DFT (r2SCAN) predicts that CdZnSnO4 in Pmma has a conventional cell volume of 179.5 Å³ and a number of atoms in the cell of 14.